Calculated properties

LaAuZnGa2 (space group I-4m2, No. 119), with the lattice vectors of LaCuZnGa2 | PBEsol | lowest optical phonon at the zone centre (negative if imaginary): 39.28 cm⁻¹
SrAu2F12 (space group P-4m2) | PET-MAD-S 1.6+D3(BJ) (machine-learned potential) | lowest optical phonon at the zone centre (negative if imaginary): -48.75 cm⁻¹
B5N2PAs2 (space group Cm) | PET-OMat-S (machine-learned potential) | lowest optical phonon at the zone centre (negative if imaginary): 145.4 cm⁻¹
PdNiSn4 (space group P4/mmm, No. 123), pressurized to 6 GPa | PET-OMat-S (machine-learned potential) | lowest optical phonon at the zone centre (negative if imaginary): 69.18 cm⁻¹
AsTeF (space group P6_3mc, No. 186) | r2SCAN | lowest optical phonon at the zone centre (negative if imaginary): -52.97 cm⁻¹ | mean electronic relative permittivity: 9.283 | long-wavelength refractive index (mean over directions): 3.047
rhombohedral tetraaluminium tricarbide (space group R-3m, No. 166), [0001]–[11-20] shear strain: +1.8% | HSE06 | lowest optical phonon at the zone centre (negative if imaginary): 175.6 cm⁻¹
BaSrCa2P2O (space group I4mm, No. 107), [001] axis strained uniaxially by -1% | MACE-MPA-0 (machine-learned potential) | lowest optical phonon at the zone centre (negative if imaginary): 76.51 cm⁻¹
CsNaLiTaS4 (space group I-4, No. 82), pressurized to 3 GPa | r2SCAN | lowest optical phonon at the zone centre (negative if imaginary): 50.60 cm⁻¹ | mean electronic relative permittivity: 4.105 | long-wavelength refractive index (mean over directions): 2.026 | birefringence (extraordinary less ordinary index): 0.039
CaZn3Al (space group I4mm, No. 107) | PET-OMat-S (machine-learned potential) | lowest optical phonon at the zone centre (negative if imaginary): 60.33 cm⁻¹
CsI2 (space group C2/m, No. 12), [010]–[100] shear strain: +6.75% | HSE06 | lowest optical phonon at the zone centre (negative if imaginary): 10.40 cm⁻¹
PdCuZn (space group I4mm, No. 107) | PBEsol | lowest optical phonon at the zone centre (negative if imaginary): 165.0 cm⁻¹
Co2SbAsS2 (space group P2_1, No. 4), [001] axis strained uniaxially by +2% | PET-OMat-S+D3(BJ) (machine-learned potential) | lowest optical phonon at the zone centre (negative if imaginary): 118.2 cm⁻¹
MgHfN2 (space group I41/amd) | PBEsol | lowest optical phonon at the zone centre (negative if imaginary): 132.0 cm⁻¹
chalcopyrite zinc germanium diarsenide | PET-OMAD-S+D3(BJ) (machine-learned potential) | lowest optical phonon at the zone centre (negative if imaginary): 62.96 cm⁻¹
Sr6PtAg (space group Amm2, No. 38) | PBEsol | lowest optical phonon at the zone centre (negative if imaginary): 37.88 cm⁻¹
Cs3Rb2AuBi2 (space group R-3m, No. 166) | PBEsol | lowest optical phonon at the zone centre (negative if imaginary): 26.31 cm⁻¹
Na2MgSnSe4 (space group I-4, No. 82), pressurized to 1 GPa | PET-OMAD-S (machine-learned potential) (remark: doubtful: it relaxed to a cell whose proportions differ from the given one's by over 8%) | lowest optical phonon at the zone centre (negative if imaginary): 45.77 cm⁻¹
MgTiAuLi (space group F-43m, No. 216) | PBEsol | lowest optical phonon at the zone centre (negative if imaginary): 166.2 cm⁻¹
ordered ZnS0.5Se0.5 (space group P-4m2, No. 115), pressurized to 1.5 GPa | PBEsol (remark: doubtful: the pseudopotential, basis or grid may have caused an error) | lowest optical phonon at the zone centre (negative if imaginary): 50.55 cm⁻¹
ordered In0.75Al0.25As (space group Pmm2, No. 25) | MACE-MPA-0 (machine-learned potential) | lowest optical phonon at the zone centre (negative if imaginary): 49.42 cm⁻¹
MgCuAl (space group Imma, No. 74), pressurized to 5 GPa | HSE06 | lowest optical phonon at the zone centre (negative if imaginary): 108.1 cm⁻¹
EuSc2O4I (space group P4/mmm, No. 123) | HSE06 | lowest optical phonon at the zone centre (negative if imaginary): -46.11 cm⁻¹
Cu6AlGe (space group P4/mmm, No. 123) | HSE06 | lowest optical phonon at the zone centre (negative if imaginary): 112.2 cm⁻¹
BiSbOS2 (space group Ima2, No. 46), with the lattice vectors of YBiOS2 | r2SCAN | lowest optical phonon at the zone centre (negative if imaginary): -135.0 cm⁻¹ | mean electronic relative permittivity: 12.92 | long-wavelength refractive index (mean over directions): 3.595